DFT results

Formula & Functional & Result \\
\hline
cubic ZnSe(110) deposited on orthorhombic Al$_2$TiO$_5$(010) & r2SCAN+rVV10 with HSE06 band edges & valence band offset (ZnSe relative to Al$_2$TiO$_5$) 2.60 eV; conduction band offset (ZnSe relative to Al$_2$TiO$_5$) 0.220 eV \\
rhombohedral NiBr$_2$(0001) deposited on cubic PbS(111) & r2SCAN+rVV10 with HSE06 band edges & valence band offset (NiBr$_2$ relative to PbS) -2.33 eV \\
monoclinic InGa$_3$N$_4$(010) [wurtzite (11-20)] deposited on orthorhombic InGaN$_2$(100) [wurtzite (11-20)] & r2SCAN+rVV10 with HSE06 band edges & valence band offset (InGa$_3$N$_4$ relative to InGaN$_2$) -0.08 eV; conduction band offset (InGa$_3$N$_4$ relative to InGaN$_2$) 0.51 eV \\
cubic LuNiSb(110) deposited on tetragonal CuGaS$_2$(110) & r2SCAN+rVV10 with HSE06 band edges & valence band offset (LuNiSb relative to CuGaS$_2$) 1.06 eV; conduction band offset (LuNiSb relative to CuGaS$_2$) -0.778 eV \\
tetragonal MgF$_2$(101) deposited on orthorhombic GeS(100) & r2SCAN+rVV10 with HSE06 band edges & valence band offset (MgF$_2$ relative to GeS) -5.55 eV; conduction band offset (MgF$_2$ relative to GeS) 2.39 eV \\
Pnma LaYO3(110) on P-3m1 SrMg2As2(0001) & r2SCAN+rVV10 with HSE06 band edges & valence band offset (LaYO$_3$ relative to SrMg$_2$As$_2$) -2.71 eV; conduction band offset (LaYO$_3$ relative to SrMg$_2$As$_2$) 1.79 eV \\
R-3c GaF3(01-12) on Pmc21 InGaN2(010) [wurtzite (10-10)] & r2SCAN+rVV10 with HSE06 band edges & valence band offset (GaF$_3$ relative to InGaN$_2$) -4.24 eV; conduction band offset (GaF$_3$ relative to InGaN$_2$) 1.92 eV \\
Fm-3m SrF2(110) on I-42d MgSiAs2(101) & r2SCAN+rVV10 with HSE06 band edges & valence band offset (SrF$_2$ relative to MgSiAs$_2$) -5.01 eV; conduction band offset (SrF$_2$ relative to MgSiAs$_2$) 2.30 eV \\
hexagonal BN(0001) deposited on orthorhombic Ag$_2$O$_3$(110) & r2SCAN+rVV10 with HSE06 band edges & valence band offset (BN relative to Ag$_2$O$_3$) 0.793 eV; conduction band offset (BN relative to Ag$_2$O$_3$) 4.61 eV \\
R-3c LaAlO3(10-14) on Fm-3m CaF2(110) & r2SCAN+rVV10 with HSE06 band edges & valence band offset (LaAlO$_3$ relative to CaF$_2$) 2.93 eV; conduction band offset (LaAlO$_3$ relative to CaF$_2$) -1.31 eV \\
I4/mmm SnF4(001) on Pnma CaSnO3(010) & r2SCAN+rVV10 with HSE06 band edges & valence band offset (SnF$_4$ relative to CaSnO$_3$) -4.50 eV; conduction band offset (SnF$_4$ relative to CaSnO$_3$) -3.16 eV \\
cubic Na$_2$S(110) deposited on orthorhombic SnS(100), lattice match 2 & r2SCAN+rVV10 with HSE06 band edges & valence band offset (Na$_2$S relative to SnS) -1.54 eV; conduction band offset (Na$_2$S relative to SnS) 0.820 eV \\